Computed values

According to PBEsol+D3, AlGa₅N₅As (P3m1, No. 156) has a volume of the unit cell (Z = 1) of 156.4 Å³.
At the r²SCAN+rVV10 level, vanadium(V) oxide (Pnma, No. 62) shows a unit cell volume of 346.6 Å³ and a number of formula units Z of 4.
At the rVV10 level, Ti2TeSe6 (C2/m) shows a conventional cell volume (Z = 2) of 456.7 Å³.
At the vdW-DF3-opt2 level, cobalt(II) carbonate (R3̄c, No. 167) shows a volume of the unit cell (hexagonal axes) of 275.4 Å³ and a number of formula units Z of 6.
At the HSE12s level, Nb2Co2GaBi (I-42d) shows a unit cell volume (24 atoms) of 395.7 Å³.
According to PBEsol, ErHo₆S₈ (Fm3̄m, No. 225) has a unit cell volume of 1262 Å³, a number of atoms in the cell of 60 and a volume per atom of 21.03 Å³.
According to PBEsol, BAl₆As₆Sb (R3m, No. 160) has a cell volume V (hexagonal axes, Z = 3) of 944.9 Å³.
At the PET-OMat-S (machine-learned potential) level, NbAg₃S₃Se (R3m, No. 160) shows a unit cell volume (hexagonal axes) of 684.9 Å³, a number of atoms in the cell of 24 and a volume per atom of 28.54 Å³.
According to rev-vdW-DF2, AgSr₂Si (Amm2, No. 38) has a unit-cell volume (Z = 2) of 239.3 Å³.
At the PBE level, LiK₃SiS₄ (C2, No. 5) shows a unit cell volume of 959.8 Å³ and a number of formula units Z of 4.
At the r²SCAN+rVV10 level, KCs₃S₄ (Pmm2, No. 25) shows a cell volume V of 315.8 Å³ and a number of formula units Z of 1.
At the MACE-MPA-0 (machine-learned potential) level, Ni₂IrGe₄ (R3̄m, No. 166) shows a unit cell volume (hexagonal axes) of 325.7 Å³ and a number of atoms in the cell of 21.
At the MACE-MPA-0 (machine-learned potential) level, AgCoTe2 (R-3m) shows a unit cell volume (hexagonal axes) of 295.7 Å³ and a number of formula units Z of 3.
At the MACE-MPA-0 (machine-learned potential) level, WMo3 (C2/m) shows a unit-cell volume of 252.2 Å³ and a number of formula units Z of 4.
At the OFR2 level, LiZrSi (P6̄m2, No. 187) shows a cell volume V of 47.78 Å³, a number of atoms in the cell of 3 and a volume per atom of 15.93 Å³.
At the r2SCAN level, Ir₆ZrY₅ (Immm, No. 71) shows a cell volume (Z = 2) of 469.7 Å³.
According to SevenNet-l3i5 (machine-learned potential), Ti₃TaHf₂N₆ (R32, No. 155) has a unit-cell volume (hexagonal axes, Z = 3) of 377.3 Å³ and a volume per atom of 10.48 Å³.
According to r2SCAN, PbZn₂AuCa (I4mm, No. 107) has a volume of the unit cell (Z = 2) of 221.9 Å³ and a volume per atom of 22.19 Å³.
According to PBEsol, MoNb₂Si₂ (P4/mbm, No. 127) has a volume of the unit cell of 150.8 Å³ and a number of formula units Z of 2.
At the r²SCAN+D3(BJ) level, Si₂CGe (I4̄2d, No. 122) shows a volume of the conventional unit cell of 236.4 Å³, a number of formula units Z of 4 and a volume per atom of 14.78 Å³.
According to PBEsol, barium fluorosilicate (R3̄m, No. 166) has a unit cell volume (hexagonal axes) of 311.2 Å³ and a number of atoms in the cell of 24.
According to HSE06, Rb₃Te₂Se (P3, No. 143) has a cell volume (12 atoms) of 549.1 Å³ and a volume per atom of 45.75 Å³.
According to HSE06, Mg₃Ir₂ (P3̄m1, No. 164) has a conventional cell volume of 89.38 Å³, a number of atoms in the cell of 5 and a volume per atom of 17.88 Å³.
According to LDA, L12 TiPd3 (Pm-3m) has a volume of the unit cell (4 atoms) of 56.32 Å³ and a volume per atom of 14.08 Å³.